Computed values

Within r2SCAN, hexagonal Sc<sub>2</sub>CuAl<sub>3</sub> in P6<sub>3</sub>/mmc, no. 194 is found to have an unscreened Drude ħω_p of 3.62 eV, a minimum unscreened plasma energy over polarizations of 3.50 eV, a lowest volume plasmon energy E<sub>p</sub> of 15.14 eV, a localised surface plasmon Q factor (−ε<sub>1</sub>/ε<sub>2</sub>) for 633 nm light of 0.12, a percentage of solar radiation absorbed by an opaque slab of 41 % and a visible light transmittance of a 10 nm film of 24 %. Within r2SCAN, orthorhombic Mg<sub>5</sub>Pt<sub>6</sub>Ag in Immm, no. 71 is found to have a minimum Mg–Pt interatomic distance of 2.69 Å and a minimum Pt–Ag interatomic distance of 2.81 Å.